Q: What does r2SCAN give for Ru2Sb2O7 (space group Fd-3m)?
A: The magnetic moment is 0.00 μB per formula unit.

Q: What does r2SCAN+rVV10 give for tetragonal Hg<sub>4</sub>TeSe<sub>2</sub>S (space group I-42m)?
A: The magnetic moment is 0.00 μB per formula unit.

Task: estimate the MS2 result for rhombohedral lanthanum ferrite.
Answer: magnetic moment 0.00 μB per formula unit

Q: What does r2SCAN+rVV10 give for monoclinic La<sub>4</sub>Bi<sub>3</sub>Se (space group P2/c)?
A: The magnetic moment is 0.00 μB per formula unit.